Calculated properties

When Ti2Mn (I4/mmm) is calculated with PET-OMat-S (machine-learned potential), the volume of the conventional unit cell is 87.63 Å³ and the number of atoms in the cell is 6.